DFT results

| formula | symmetry | case | functional | remark | result | measured |
|---|---|---|---|---|---|---|
| BaMnSnF6 | P3 | - | r2SCAN+U | - | vibrational free energy F_vib at T = 50 K 36 meV per atom; vibrational free energy F_vib at T = 100 K 33 meV per atom; vibrational free energy F_vib at T = 200 K 15 meV per atom; vibrational free energy F_vib at T = 298 K -13 meV per atom; vibrational free energy F_vib at T = 600 K -140 meV per atom; vibrational free energy F_vib at T = 1000 K -367 meV per atom | - |
| TlCaBr3 (thallium calcium bromide) | Cmcm | - | DFT-HSE06 | - | calculated E_g^dir 4.69 eV; calculated E_gap with SO coupling 4.28 eV; calculated smallest same-k valence-to-conduction gap with SOC 4.43 eV | - |
| Zn3Au2Sc2 | C2/m | (100) biaxial strain, ε_∥ = +2.4%, ε_⊥ = 0 | DFT-r2SCAN | - | average distance from each atom to its closest neighbor 2.667 Å; min. Zn–1NN distance 2.496 Å; longest center-to-vertex distance in the Zn coordination polyhedron 2.753 Å | - |
| Si3CGe2 | P3m1 | (11-20) surface, 7.3 Å film | DFT-r2SCAN | - | valence band maximum below the vacuum level 4.8 eV | - |
| CdSiP2 (cadmium silicon phosphide) | I-42d | - | full matrix elements in PBEsol, on HSE06's bands | - | full-matrix-element electron mobility 550 cm² V⁻¹ s⁻¹; hole mobility μ_h (full matrix elements) 340 cm² V⁻¹ s⁻¹ | - |
| TlNaGeO4 | Pnma | - | DFT-r2SCAN | - | calculated smallest same-k valence-to-conduction gap with SOC 1.58 eV | - |
| Fe5Si | P-3m1 | -1% (0001) biaxial strain | DFT-PBEsol | - | strain energy 3.519 meV per atom; average in-plane stress (σ_xx + σ_yy)/2 (tensile > 0) -4.794 GPa | - |
| LaZnAl11O19 | P63mc | - | DFT-r2SCAN | - | largest longitudinal component of the piezoelectric stress tensor in any direction 0.53 C/m2; maximum longitudinal piezoelectric strain coefficient 1.8 pC/N; max. shear d coefficient 1.8 pC/N; magnitude of the hydrostatic piezoelectric coefficient d_h 1.1 pC/N; largest longitudinal piezoelectric voltage constant 17.0 mV m/N; largest electromechanical coupling k_t² 0.8 % | - |
| In4Ba3O9 | R32 | - | DFT-HSE06 | - | K_HSE06 121 GPa; shear modulus calculated with the HSE06 hybrid functional 46 GPa; Young's modulus E from the HSE06 hybrid functional 122 GPa | - |
| ordered Ta0.75Nb0.25 | Fm-3m | - | r2SCAN+rVV10 | - | current spin polarization P (majority minus minority) 0.00 %; root-mean-square Fermi speed ⟨v_F²⟩^(1/2) 6.55 10⁵ m/s; lowest plasma frequency ω_p along any direction 8.82 eV; ρ × λ 4.3 10⁻¹⁶ Ω m²; ρλ along the best axis 4.3 10⁻¹⁶ Ω m²; resistivity–mean free path product along the least favorable axis 4.3 10⁻¹⁶ Ω m² | - |
| amorphous hafnium oxide with a crystalline TaVN2 metal gate, with 7 O/nm² at the interface | - | - | DFT-r2SCAN | a learned potential made the glass; this method failed its lab check | effective work function (EWF) 5.187 eV | - |
| ordered Sc3.5In1.5N | Cmmm | - | DFT-r2SCAN | - | ω_max 524 cm⁻¹; average phonon wavenumber 228 cm⁻¹; Debye temperature from the mean phonon frequency 438 K; largest phonon band gap 62 cm⁻¹; E_ZPE 42.4 meV per atom; isochoric specific heat capacity (298 K) 0.387 kJ/(kg K) | - |
| Cu2BS3 | Cmc21 | - | DFT-r2SCAN | metallic, and in good metals electrons carry most of the heat | B/G 2.88; compressional wave velocity 5.97 km s⁻¹; shear wave velocity 2.91 km s⁻¹; average sound speed v_avg 3.27 km s⁻¹; T_Debye 393 K; κ_ph,min 1.1 W/(m·K) | - |
| dimolybdenum carbide (101)–strontium(001) interface | - | - | r2SCAN+rVV10 | - | work of separation 1.87 J m⁻²; effective work of adhesion min(W_sep, 2γ_metal) 0.837 J m⁻²; Young contact angle θ_Y 0 degrees; equilibrium interfacial distance d_0 1.99 Å | - |
| Cu3TlS2 | C2/m | - | r2SCAN shifted to the HSE06 gap | - | calculated absorption threshold measured from the band-gap energy 0.29 eV; energy at which direct absorption first reaches 10 per micrometre 2.08 eV; direct contribution to the absorption coefficient at 589 nm 11 per μm; photovoltaic efficiency limit of a 0.5 μm film from direct optical transitions 24.8 % | - |
| m-hafnium oxide | - | - | G0W0 with spin-orbit coupling | - | calculated bandgap 6.2 eV | band gap 5.8 eV (monoclinic) |